| formula | symmetry | theory | result |
|---|---|---|---|
| RbScZnPo₃ | Cmcm | r2SCAN+rVV10 | cell volume V 811.4 Å³; number of formula units Z 4 |
| DyPdAl₂ | Cmcm | MACE-MPA-0 (machine-learned potential) | cell volume V (16 atoms) 307.4 Å³ |